{"compound": "CsAlP₂Se₂S₅", "space_group": "C2, No. 5", "method": "r2SCAN", "non-SOC r2SCAN band gap [eV]": 2.41}
{"compound": "Ca3MoO6", "space_group": "C2/m", "method": "r2SCAN", "non-SOC r2SCAN band gap [eV]": 2.71}
{"compound": "Mg₅SnO₄(BO₃)₂", "space_group": "C2/m, No. 12", "method": "r2SCAN", "non-SOC r2SCAN band gap [eV]": 4.86}
{"compound": "cubic RbClO₄", "space_group": "F4̄3m, No. 216", "method": "r2SCAN", "non-SOC r2SCAN band gap [eV]": 6.14}
{"compound": "sodium lithium lanthanum sulfide (NaLiLa₂S₄)", "space_group": "Imma, No. 74", "method": "r2SCAN", "non-SOC r2SCAN band gap [eV]": 2.70}
{"compound": "RbKTl2I4", "space_group": "P2/m", "method": "r2SCAN", "non-SOC r2SCAN band gap [eV]": 3.43}
{"compound": "cesium bismuth selenide (Cs₃BiSe₃)", "space_group": "P2₁3, No. 198", "method": "r2SCAN", "non-SOC r2SCAN band gap [eV]": 2.36}
{"compound": "K3H2Br", "space_group": "P-3m1", "method": "r2SCAN", "non-SOC r2SCAN band gap [eV]": 4.20}
{"compound": "scandium zirconium oxide (Sc₄Zr₃O₁₂)", "space_group": "P1, No. 1", "method": "r2SCAN", "non-SOC r2SCAN band gap [eV]": 4.58}
{"compound": "C₂₆H₁₆N₂S₂", "space_group": "P1̄, No. 2", "method": "r2SCAN", "non-SOC r2SCAN band gap [eV]": 1.69}
{"compound": "thorium cobalt antimonide (ThCoSb)", "space_group": "F4̄3m, No. 216", "method": "r2SCAN", "non-SOC r2SCAN band gap [eV]": 0.77}
{"compound": "InI₂F", "space_group": "Immm, No. 71", "method": "r2SCAN", "non-SOC r2SCAN band gap [eV]": 1.65}
{"compound": "SrAgTeI", "space_group": "R3̄m, No. 166", "method": "r2SCAN", "non-SOC r2SCAN band gap [eV]": 2.24}
{"compound": "rubidium indium zirconium fluoride (RbInZrF₆)", "space_group": "P3̄1c, No. 163", "method": "r2SCAN", "non-SOC r2SCAN band gap [eV]": 2.63}
{"compound": "bismuth cadmium oxide (BiCdO₃)", "space_group": "R3, No. 146", "method": "r2SCAN", "non-SOC r2SCAN band gap [eV]": 1.16}
{"compound": "C₃H₅KO₄", "space_group": "P2₁/c, No. 14", "method": "r2SCAN", "non-SOC r2SCAN band gap [eV]": 5.65}
{"compound": "GaP₃O₉", "space_group": "P2₁/c, No. 14", "method": "r2SCAN", "non-SOC r2SCAN band gap [eV]": 6.23}
{"compound": "thallium sulfide (Tl₂S₅)", "space_group": "P2₁2₁2₁, No. 19", "lab value": "Tl2S5 (phase not stated): band gap = 1.5 eV", "method": "r2SCAN", "non-SOC r2SCAN band gap [eV]": 1.84}